tetragonal Ag1 Bi1 In2 S2 (I-4m2, no. 119) was studied in DFT (LDA), where its volume of the unit cell equals 329.6 Å³ and its number of formula units Z equals 2. Within DFT-r2SCAN, triclinic S1 Ta6 (P-1, no. 2) is found to have a unit cell volume (14 atoms) of 244.6 Å³. Within MEAM (force field), rhombohedral Co3 Ni1 (R-3m, no. 166) is found to have a conventional cell volume (hexagonal axes) of 132.2 Å³ and a number of formula units Z of 3. Within r2SCAN+rVV10, monoclinic Pd(NO3)2·2H2O (P2_1/c, no. 14) is found to have a volume of the conventional unit cell (Z = 2) of 291.9 Å³ and a volume per atom of 9.730 Å³. Within DFT-r2SCAN, tetragonal Cu2 Ge2 Tm1 (I4/mmm, no. 139) is found to have a cell volume V of 163.1 Å³ and a number of atoms in the cell of 10. Within DFT-PBE, hexagonal Ge1 Ti1 (P6_3/mmc, no. 194) (remark: doubtful) is found to have a cell volume of 86.79 Å³ and a number of atoms in the cell of 4. Within r2SCAN+rVV10, K2NaTlBr4 (P2/m) is found to have a cell volume V of 265.4 Å³ and a number of formula units Z of 1. Within DFT-r2SCAN, tetragonal Hf1 Mn4 Ta5 (P4/mmm, no. 123) is found to have a cell volume V (Z = 1) of 152.4 Å³ and a volume per atom of 15.24 Å³. hexagonal Li1 O2 Ta1 (P6_3/mmc, no. 194) was studied in DFT-r2SCAN, where its unit cell volume (8 atoms) equals 75.98 Å³. tetragonal Cl2 I1 In1 Li2 (I-42m, no. 121) was studied in PET-MAD-S 1.6 (machine-learned potential), where its unit cell volume equals 640.1 Å³ and its number of atoms in the cell equals 24. Within r2SCAN+rVV10, Tl5AcSe4 (C2/m) is found to have a volume of the conventional unit cell of 645.6 Å³ and a number of atoms in the cell of 20. cation-ordered wurtzite Zn3WN4 was studied in DFT-r2SCAN, where its cell volume equals 194.9 Å³ and its number of atoms in the cell equals 16. tetragonal Al3 Co1 Re2 (P4/mmm, no. 123) was studied in DFT-r2SCAN, where its volume of the unit cell equals 79.23 Å³ and its number of atoms in the cell equals 6. Within r2SCAN+D3(BJ), tetragonal As1 Bi1 Ga2 (P-4m2, no. 115) is found to have a unit cell volume of 106.9 Å³ and a number of formula units Z of 1. Within DFT-PBEsol, hexagonal Hg3 Pt2 Sr1 (P6/mmm, no. 191) is found to have a cell volume V of 132.0 Å³, a number of formula units Z of 1 and a volume per atom of 22.01 Å³. cubic Cu1 Ga1 Y2 (Fm-3m, no. 225) was studied in DFT-HSE06, where its unit-cell volume equals 356.8 Å³ and its number of formula units Z equals 4. rhombohedral Ge1 Sb1 Sc1 Se4 (R3m, no. 160) was studied in r2SCAN+rVV10, where its unit-cell volume (hexagonal axes) equals 526.7 Å³ and its number of atoms in the cell equals 21. monoclinic Cl4 Er1 Na1 (P2/c, no. 13) was studied in DFT-r2SCAN, where its volume of the conventional unit cell (12 atoms) equals 322.6 Å³. orthorhombic H5 K1 Mg1 Na2 (Immm, no. 71) was studied in DFT-r2SCAN, where its cell volume (Z = 2) equals 250.2 Å³. Within PET-OMat-S (machine-learned potential), orthorhombic C1 P4 Sn2 (Aea2, no. 41) is found to have a unit-cell volume (Z = 4) of 720.6 Å³. Within DFT-PBEsol, TaRhW2 (P4/mmm) is found to have a cell volume (Z = 1) of 62.89 Å³. Within DFT-r2SCAN, Ca2PdSn6 (Amm2) is found to have a cell volume V (18 atoms) of 486.2 Å³. Within DFT-PBEsol, trigonal Cl3 Cu1 Li2 (P-3m1, no. 164) is found to have a volume of the unit cell (6 atoms) of 97.37 Å³. Within DFT-r2SCAN, tetragonal Ag3 Ba2 Ge4 Li1 (P-4m2, no. 115) is found to have a cell volume of 230.2 Å³ and a number of formula units Z of 1. Within PBE+D3(BJ), WAs2 (I4/mmm) is found to have a unit-cell volume of 104.5 Å³ and a number of atoms in the cell of 6. hexagonal Ir1 Rh1 (P-6m2, no. 187) was studied in LAK, where its volume of the conventional unit cell (2 atoms) equals 29.19 Å³. rhombohedral Li3 Ni5 Si2 (R-3m, no. 166) was studied in DFT-r2SCAN, where its unit-cell volume (hexagonal axes) equals 311.4 Å³ and its number of atoms in the cell equals 30. tetragonal Ge2 Rh2 Sr1 (I4/mmm, no. 139) was studied in BLYP, where its cell volume V (Z = 2) equals 208.6 Å³. tetragonal Ce5 Li5 N12 Si4 (P-4b2, no. 117) was studied in DFT-r2SCAN, where its cell volume V equals 664.0 Å³, its number of atoms in the cell equals 52 and its volume per atom equals 12.77 Å³. Within DFT-PBEsol, hexagonal P3 V2 W1 (P-62c, no. 190) is found to have a unit cell volume (Z = 2) of 161.1 Å³ and a volume per atom of 13.43 Å³. Within PET-OMAD-S (machine-learned potential), rhombohedral Hf3 Mo8 Zr1 (R3m, no. 160) is found to have a volume of the conventional unit cell (hexagonal axes, 36 atoms) of 633.9 Å³ and a volume per atom of 17.61 Å³. tetragonal Ag1 Al7 La2 (P-4m2, no. 115) was studied in DFT-r2SCAN, where its conventional cell volume equals 211.2 Å³ and its number of atoms in the cell equals 10.